Simulation summary

Within r2SCAN meta-GGA, CoSi4 [I4/mmm] is found to have a 11 component of the elastic stiffness tensor in Voigt notation of 267 GPa, a 12 component of the elastic stiffness tensor in Voigt notation of 84.6 GPa, a 13 component of the elastic stiffness tensor in Voigt notation of 79.0 GPa, a 33 component of the elastic stiffness tensor in Voigt notation of 390 GPa, a 44 component of the elastic stiffness tensor in Voigt notation of 105 GPa and a 66 component of the elastic stiffness tensor in Voigt notation of 73.1 GPa.

InV<sub>3</sub>O<sub>8</sub> [P1, no. 1] was studied in r2SCAN+U, where its 44 component of the elastic stiffness tensor in Voigt notation equals 44.0 GPa, its 55 component of the elastic stiffness tensor in Voigt notation equals 34.1 GPa, its 66 component of the elastic stiffness tensor in Voigt notation equals 42.6 GPa, its 14 component of the elastic stiffness tensor in Voigt notation equals 2.3 GPa, its 15 component of the elastic stiffness tensor in Voigt notation equals -1.2 GPa and its 16 component of the elastic stiffness tensor in Voigt notation equals -0.8 GPa.

Tl2CeF6 [Immm, #71] was studied in r2SCAN meta-GGA, where its 11 component of the elastic stiffness tensor in Voigt notation equals 82.6 GPa, its 12 component of the elastic stiffness tensor in Voigt notation equals 34.3 GPa, its 13 component of the elastic stiffness tensor in Voigt notation equals 24.9 GPa, its 22 component of the elastic stiffness tensor in Voigt notation equals 58.1 GPa, its 23 component of the elastic stiffness tensor in Voigt notation equals 42.4 GPa and its 33 component of the elastic stiffness tensor in Voigt notation equals 52.0 GPa.

Within r2SCAN+rVV10, Y<sub>6</sub>MnTe<sub>2</sub> [P-62m, no. 189] is found to have a 11 component of the elastic stiffness tensor in Voigt notation of 101 GPa, a 12 component of the elastic stiffness tensor in Voigt notation of 44.5 GPa, a 13 component of the elastic stiffness tensor in Voigt notation of 36.9 GPa, a 33 component of the elastic stiffness tensor in Voigt notation of 80.2 GPa and a 44 component of the elastic stiffness tensor in Voigt notation of 46.3 GPa.